Calculated properties

Within r2SCAN+rVV10 shifted to the HSE06 gap, ZrHSCl (R3m) is found to have a long-wavelength index of refraction of 2.54, an ε∞ of 6.46, a real part of the complex refractive index at 589 nm of 2.72, an optical birefringence (λ → ∞) of 0.291, a double refraction for 589 nm light of 0.392 and an Abbe number (νd) of 9.8. Mn2Fe3V(PO4)6 (R3) was studied in r2SCAN+U shifted to the HSE06 gap, where its long-wavelength index of refraction equals 1.94, its ε∞ equals 3.77, its real part of the complex refractive index at 589 nm equals 2.10, its optical birefringence (λ → ∞) equals 0.009, its double refraction for 589 nm light equals 0.017 and its direct absorption edge (α = 1 μm⁻¹) equals 1.84 eV. Within r2SCAN shifted to the HSE06 gap, SrGeOSe2 (P2_12_12_1) is found to have a long-wavelength index of refraction of 2.16, an ε∞ of 4.69, a real part of the complex refractive index at 589 nm of 2.26, an optical birefringence (λ → ∞) of 0.164, a double refraction for 589 nm light of 0.192 and an Abbe number (νd) of 16. Within r2SCAN+U shifted to the HSE06 gap, SrEuVO2Br2 (I4mm) is found to have a long-wavelength index of refraction of 2.02, an ε∞ of 4.07, a real part of the complex refractive index at 589 nm of 2.10, an optical birefringence (λ → ∞) of 0.001, a double refraction for 589 nm light of 0.013 and a direct absorption edge (α = 1 μm⁻¹) of 2.59 eV. Li2ZrF6 (P-31m) was studied in r2SCAN shifted to the HSE06 gap, where its long-wavelength index of refraction equals 1.50, its ε∞ equals 2.25, its real part of the complex refractive index at 589 nm equals 1.51, its optical birefringence (λ → ∞) equals 0.007, its double refraction for 589 nm light equals 0.008 and its Abbe number (νd) equals 84. Within r2SCAN+rVV10 shifted to the HSE06 gap, Tl3Pr2DyTe6 (C2/m) is found to have a long-wavelength index of refraction of 3.01, an ε∞ of 9.07, a real part of the complex refractive index at 589 nm of 3.59, an optical birefringence (λ → ∞) of 0.021, a double refraction for 589 nm light of 0.023 and a direct absorption edge (α = 1 μm⁻¹) of 2.16 eV. Within r2SCAN+rVV10 shifted to the HSE06 gap, C11H12Cl2 (P-1) is found to have a long-wavelength index of refraction of 1.66, an ε∞ of 2.77, a real part of the complex refractive index at 589 nm of 1.68, an optical birefringence (λ → ∞) of 0.053, a double refraction for 589 nm light of 0.057 and an Abbe number (νd) of 53. KWSbO6 (Ima2) was studied in r2SCAN shifted to the HSE06 gap, where its long-wavelength index of refraction equals 1.91, its ε∞ equals 3.64, its real part of the complex refractive index at 589 nm equals 1.96, its optical birefringence (λ → ∞) equals 0.025, its double refraction for 589 nm light equals 0.033 and its Abbe number (νd) equals 26. Within r2SCAN shifted to the HSE06 gap, LiBaPrO3 (P2_1/m) is found to have a long-wavelength index of refraction of 1.91, an ε∞ of 3.64, a real part of the complex refractive index at 589 nm of 1.95, an optical birefringence (λ → ∞) of 0.037, a double refraction for 589 nm light of 0.040 and an Abbe number (νd) of 34. Mg3In2S6 (P3m1) was studied in r2SCAN+rVV10 shifted to the HSE06 gap, where its long-wavelength index of refraction equals 2.29, its ε∞ equals 5.24, its real part of the complex refractive index at 589 nm equals 2.46, its optical birefringence (λ → ∞) equals 0.029, its double refraction for 589 nm light equals 0.089 and its direct absorption edge (α = 1 μm⁻¹) equals 2.41 eV. Within r2SCAN shifted to the HSE06 gap, NaBrO4·H2O (C2/c) is found to have a long-wavelength index of refraction of 1.58, an ε∞ of 2.48, a real part of the complex refractive index at 589 nm of 1.59, an optical birefringence (λ → ∞) of 0.023, a double refraction for 589 nm light of 0.023 and an Abbe number (νd) of 51. Within r2SCAN+rVV10 shifted to the HSE06 gap, 2H-WTe2 (P6_3/mmc) is found to have a long-wavelength index of refraction of 3.77, an ε∞ of 14.2, a real part of the complex refractive index at 589 nm of 4.49, an optical birefringence (λ → ∞) of 0.746, a double refraction for 589 nm light of 1.033 and a direct absorption edge (α = 1 μm⁻¹) of 1.36 eV. Within r2SCAN shifted to the HSE06 gap, YSF (C2/m) is found to have a long-wavelength index of refraction of 2.07, an ε∞ of 4.29, a real part of the complex refractive index at 589 nm of 2.14, an optical birefringence (λ → ∞) of 0.156, a double refraction for 589 nm light of 0.178 and an Abbe number (νd) of 22. Na2TlScBr6 (R3) was studied in r2SCAN+rVV10 shifted to the HSE06 gap, where its long-wavelength index of refraction equals 1.88, its ε∞ equals 3.55, its real part of the complex refractive index at 589 nm equals 1.95, its optical birefringence (λ → ∞) equals 0.004, its double refraction for 589 nm light equals 0.003 and its Abbe number (νd) equals 20. Na3LaTi2Nb2O12 (C2) was studied in r2SCAN shifted to the HSE06 gap, where its long-wavelength index of refraction equals 2.17, its ε∞ equals 4.70, its real part of the complex refractive index at 589 nm equals 2.24, its optical birefringence (λ → ∞) equals 0.026, its double refraction for 589 nm light equals 0.029 and its Abbe number (νd) equals 22. C15H15F2N3O4S (P-1) was studied in r2SCAN+rVV10 shifted to the HSE06 gap, where its long-wavelength index of refraction equals 1.83, its ε∞ equals 3.36, its real part of the complex refractive index at 589 nm equals 1.96, its optical birefringence (λ → ∞) equals 0.586, its double refraction for 589 nm light equals 0.845 and its direct absorption edge (α = 1 μm⁻¹) equals 2.93 eV.